Computed values

| Formula | Space group | Method | Result |
|---|---|---|---|
| CaIn2Se4 | Cccm, #66 | r2SCAN+rVV10 | Ca root mean square displacement (1D RMSD) at 298 K 0.138 Å; In root mean square displacement (1D RMSD) at 298 K 0.119 Å; Se root mean square displacement (1D RMSD) at 298 K 0.115 Å |
| V3Ga2N | P4132, #213 | DFT-r2SCAN | V root mean square displacement (1D RMSD) at 298 K 0.061 Å; Ga root mean square displacement (1D RMSD) at 298 K 0.065 Å; N root mean square displacement (1D RMSD) at 298 K 0.066 Å |
| Mn2Se3S | Pm, #6 | r2SCAN+rVV10 | Mn root mean square displacement (1D RMSD) at 298 K 0.094 Å; Se root mean square displacement (1D RMSD) at 298 K 0.097 Å; S root mean square displacement (1D RMSD) at 298 K 0.098 Å |
| CdZnS2 | P-4m2, #115 | DFT-r2SCAN | Cd root mean square displacement (1D RMSD) at 298 K 0.121 Å; Zn root mean square displacement (1D RMSD) at 298 K 0.114 Å; S root mean square displacement (1D RMSD) at 298 K 0.104 Å |
| HfTi3N4 | Cmmm, #65 | DFT-r2SCAN | Hf root mean square displacement (1D RMSD) at 298 K 0.050 Å; Ti root mean square displacement (1D RMSD) at 298 K 0.063 Å; N root mean square displacement (1D RMSD) at 298 K 0.059 Å |
| AgCd2AlSe4 | I-42m, #121 | r2SCAN+rVV10 | Ag root mean square displacement (1D RMSD) at 298 K 0.185 Å; Cd root mean square displacement (1D RMSD) at 298 K 0.147 Å; Al root mean square displacement (1D RMSD) at 298 K 0.113 Å; Se root mean square displacement (1D RMSD) at 298 K 0.127 Å |
| Ca2FeTaO6 | P21/c | r2SCAN+U | Ca root mean square displacement (1D RMSD) at 298 K 0.082 Å; Fe root mean square displacement (1D RMSD) at 298 K 0.063 Å; Ta root mean square displacement (1D RMSD) at 298 K 0.054 Å; O root mean square displacement (1D RMSD) at 298 K 0.079 Å |
| BaSrCu2S2F2 | P4mm, #99 | DFT-r2SCAN | Ba root mean square displacement (1D RMSD) at 298 K 0.088 Å; Sr root mean square displacement (1D RMSD) at 298 K 0.091 Å; Cu root mean square displacement (1D RMSD) at 298 K 0.149 Å; S root mean square displacement (1D RMSD) at 298 K 0.098 Å; F root mean square displacement (1D RMSD) at 298 K 0.101 Å |
| NaSr2PuO6 | P21/c, #14 | DFT-r2SCAN | Na root mean square displacement (1D RMSD) at 298 K 0.100 Å; Sr root mean square displacement (1D RMSD) at 298 K 0.094 Å; Pu root mean square displacement (1D RMSD) at 298 K 0.067 Å; O root mean square displacement (1D RMSD) at 298 K 0.105 Å |
| Zn2MnTa2O8 | C2/c | r2SCAN+U | Zn root mean square displacement (1D RMSD) at 298 K 0.088 Å; Mn root mean square displacement (1D RMSD) at 298 K 0.081 Å; Ta root mean square displacement (1D RMSD) at 298 K 0.065 Å; O root mean square displacement (1D RMSD) at 298 K 0.083 Å |
| SrCa2N2 | P-3m1, #164 | DFT-r2SCAN | Sr root mean square displacement (1D RMSD) at 298 K 0.125 Å; Ca root mean square displacement (1D RMSD) at 298 K 0.100 Å; N root mean square displacement (1D RMSD) at 298 K 0.107 Å |
| MgCdSeS | P3m1, #156 | r2SCAN+rVV10 | Mg root mean square displacement (1D RMSD) at 298 K 0.123 Å; Cd root mean square displacement (1D RMSD) at 298 K 0.141 Å; Se root mean square displacement (1D RMSD) at 298 K 0.126 Å; S root mean square displacement (1D RMSD) at 298 K 0.114 Å |
| SrLaAlO4 | I4mm | DFT-r2SCAN | Sr root mean square displacement (1D RMSD) at 298 K 0.067 Å; La root mean square displacement (1D RMSD) at 298 K 0.063 Å; Al root mean square displacement (1D RMSD) at 298 K 0.062 Å; O root mean square displacement (1D RMSD) at 298 K 0.076 Å |
| CrSnF4 | C2/c, #15 | r2SCAN+U | Cr root mean square displacement (1D RMSD) at 298 K 0.106 Å; Sn root mean square displacement (1D RMSD) at 298 K 0.126 Å; F root mean square displacement (1D RMSD) at 298 K 0.138 Å |
| MgCdGe2P4 | I-4, #82 | DFT-r2SCAN | Mg root mean square displacement (1D RMSD) at 298 K 0.108 Å; Cd root mean square displacement (1D RMSD) at 298 K 0.111 Å; Ge root mean square displacement (1D RMSD) at 298 K 0.086 Å; P root mean square displacement (1D RMSD) at 298 K 0.091 Å |
| K2Mn3Cl8 | C2/m, #12 | r2SCAN+U+rVV10 | K root mean square displacement (1D RMSD) at 298 K 0.164 Å; Mn root mean square displacement (1D RMSD) at 298 K 0.141 Å; Cl root mean square displacement (1D RMSD) at 298 K 0.152 Å |